{"compound": "HfTe2Se", "space_group": "Pm, no. 6", "method": "rVV10", "unit cell volume [Å³]": 228.8, "number of atoms in the cell": 8}
{"compound": "MgHgTe2", "space_group": "Pmn21, no. 31", "method": "AM05", "unit-cell volume [Å³]": 272.1, "number of formula units Z": 2}
{"compound": "hexagonal CdTe", "method": "DFT (PBEsol)", "conventional cell volume [Å³]": 136.9, "number of atoms in the cell": 4}
{"compound": "TiCoNiCu", "space_group": "Pmmm, no. 47", "method": "EAM (force field)", "remark": "doubtful: it relaxed to a cell whose proportions differ from the given one's by over 8%", "cell volume V [Å³]": 50.50, "number of formula units Z": 1}
{"compound": "AlBN2", "space_group": "R3m, no. 160", "method": "DFT (PBE)", "volume of the conventional unit cell (hexagonal axes, Z = 3) [Å³]": 99.82, "volume per atom [Å³]": 8.318}
{"compound": "Li3Cr2O5", "space_group": "P1, no. 1", "method": "r2SCAN+U", "unit cell volume [Å³]": 171.0, "number of atoms in the cell": 20}
{"compound": "Cs2LiOs2O6", "space_group": "R-3, no. 148", "method": "SevenNet-l3i5 (machine-learned potential)", "remark": "doubtful: it relaxed to a cell whose proportions differ from the given one's by over 8%", "unit cell volume (hexagonal axes) [Å³]": 884.7, "number of atoms in the cell": 33}
{"compound": "AsS2", "space_group": "C2/m, no. 12", "method": "DFT-LDA", "unit cell volume [Å³]": 229.2, "number of formula units Z": 4}
{"compound": "TaVO4", "space_group": "Cmmm, no. 65", "method": "DFT (PBE)", "conventional cell volume (Z = 2) [Å³]": 135.4}
{"compound": "PdAu2In", "space_group": "P4/mmm, no. 123", "method": "r2SCAN-L", "conventional cell volume [Å³]": 71.73, "number of atoms in the cell": 4}
{"compound": "Pb2BiNbO6", "space_group": "C2/m", "method": "DFT-LDA", "volume of the unit cell (Z = 2) [Å³]": 293.4}
{"compound": "sulvanite Cu3NbTe4", "method": "DFT-LDA", "volume of the conventional unit cell (8 atoms) [Å³]": 192.9}